According to HSE06, La2ZnSiN4 (#82) has a cell volume (Z = 2) of 221.9 Å³ and a volume per atom of 13.87 Å³.
According to MACE-MPA-0 (machine-learned potential), ordered Ag2HgSi0.5Ge0.5Se2Te2 (#5) has a cell volume of 967.8 Å³ and a number of atoms in the cell of 32.
At the r2SCAN level, CdCrS2 (I212121) shows a cell volume (Z = 4) of 344.8 Å³.
According to PBEsol, alpha-cristobalite silicon(IV) oxide (#92) has a cell volume of 177.6 Å³ and a number of formula units Z of 4.
According to BEEF-vdW, NbCrC2 (#123) has a cell volume of 41.32 Å³ and a number of atoms in the cell of 4.
At the r2SCAN level, orthorhombic BiNiO3 (Pnma) (remark: doubtful: a missing or small moment may come from starting with too little spin, or none) shows a cell volume (20 atoms) of 222.0 Å³.
At the LAK level, CaC2-type lutetium dicarbide shows a cell volume (6 atoms) of 78.60 Å³.
At the r²SCAN+rVV10 level, Na2CdGeSe4 (#5) shows a cell volume (16 atoms) of 414.2 Å³.
At the r2SCAN level, Ni4GaSn (#26) shows a cell volume of 150.0 Å³, a number of atoms in the cell of 12 and a volume per atom of 12.50 Å³.
According to r²SCAN+rVV10, TaRuCoZn (#216) has a cell volume (Z = 4) of 215.2 Å³.
According to LDA, K4H2SeSI2 (#6) has a cell volume (10 atoms) of 284.3 Å³.
According to PBE, Cs6RbPdTe2 (#1) has a cell volume (Z = 2) of 1227 Å³.
According to PET-MAD-S 1.6 (machine-learned potential), TaV4W5 (#123) has a cell volume (Z = 1) of 150.8 Å³ and a volume per atom of 15.08 Å³.
At the TM level, WMoIrAl (#47) shows a cell volume of 59.05 Å³ and a number of atoms in the cell of 4.
At the PBEsol level, Hg4As (#166) shows a cell volume (hexagonal axes) of 334.3 Å³ and a number of atoms in the cell of 15.
According to LDA, TiZrS4 (#156) has a cell volume of 117.8 Å³ and a number of formula units Z of 1.
According to HSE06, Zr2WRh (#123) has a cell volume of 72.06 Å³ and a number of formula units Z of 1.
At the r2SCAN level, K4Ti2NH2OF15 (P1) shows a cell volume (25 atoms) of 354.2 Å³.
According to r2SCAN, Ga4BP5 (#119) has a cell volume (Z = 2) of 367.8 Å³.
According to vdW-DF-cx, TiTa3S8 (#164) has a cell volume (Z = 1) of 224.4 Å³ and a volume per atom of 18.70 Å³.
At the r²SCAN+D3(BJ) level, BiSb3SeTe5 (Cm) shows a cell volume (20 atoms) of 645.6 Å³ and a volume per atom of 32.28 Å³.
According to MACE-MPA-0 (machine-learned potential), SnZnSSe (#160) (remark: doubtful: it relaxed to a cell whose proportions differ from the given one's by over 8%) has a cell volume (hexagonal axes, Z = 3) of 366.7 Å³.
According to MACE-MPA-0 (machine-learned potential), PtPdAgIn (#47) has a cell volume of 68.53 Å³ and a number of formula units Z of 1.
At the r2SCAN level, Ni4GeSi3 (#99) shows a cell volume of 94.08 Å³ and a number of formula units Z of 1.